First-principles data

r2SCAN+rVV10 predicts that Sc2NF2 (No. 164) has a unit cell volume of 59.80 Å³, a number of formula units Z of 1 and a volume per atom of 11.96 Å³. r2SCAN+U+rVV10 predicts that PdCrCl6 (No. 5) has a unit cell volume of 363.0 Å³, a number of atoms in the cell of 16 and a volume per atom of 22.69 Å³. r²SCAN predicts that ZnScGaO4 (No. 160) has a unit cell volume (hexagonal axes) of 236.5 Å³, a number of atoms in the cell of 21 and a volume per atom of 11.26 Å³. HSE06 predicts that LaIrSiO (No. 129) has a unit cell volume of 131.0 Å³ and a number of formula units Z of 2. PBEsol predicts that cubic double perovskite Sr2NiMoO6 has a unit cell volume of 477.0 Å³ and a number of atoms in the cell of 40. r2SCAN+rVV10 gives K5CuO2Te (No. 123) a unit cell volume (Z = 1) of 253.1 Å³. r²SCAN predicts that InGaAlP3 (P3m1) has a unit cell volume (6 atoms) of 132.5 Å³. LDA predicts that MnGe (No. 191) has a unit cell volume of 84.32 Å³ and a number of atoms in the cell of 6. AM05 predicts that BaSrZn (No. 216) has a unit cell volume of 496.2 Å³, a number of atoms in the cell of 12 and a volume per atom of 41.35 Å³. r2SCAN+U+rVV10 predicts that TlTiCl3 (No. 63) has a unit cell volume (Z = 4) of 506.0 Å³. r²SCAN gives Sn2Pb3Si3 (No. 8) a unit cell volume (Z = 2) of 496.7 Å³ and a volume per atom of 31.04 Å³. r²SCAN predicts that CaMgCoH6 (No. 129) has a unit cell volume of 148.0 Å³ and a number of formula units Z of 2. vdW-DF2 gives Al7P4As3 (No. 146) a unit cell volume (hexagonal axes, Z = 3) of 960.9 Å³. PET-MAD-S 1.6 (machine-learned potential) gives Hg3ZnS3Se (Pm) a unit cell volume (8 atoms) of 201.7 Å³. PBE+D3(BJ) gives CdCl2 (R-3m) a unit cell volume (hexagonal axes, Z = 3) of 226.4 Å³ and a volume per atom of 25.15 Å³. r²SCAN gives LaMgIr (No. 189) a unit cell volume (Z = 3) of 202.1 Å³.